{"formula": "Ca3N2H4", "sg": "R-3m", "case": "temperature: 300, carriers: electrons, doping: 19", "xc": "AMSET in r2SCAN", "S (AMSET, ne = 10¹⁹ cm⁻³, T = 300 K) [uV/K]": -399}
{"formula": "tetragonal TlS", "sg": "I4/mcm", "xc": "AMSET in r2SCAN with spin-orbit coupling", "S (AMSET, ne = 10¹⁹ cm⁻³, T = 300 K) [uV/K]": -263}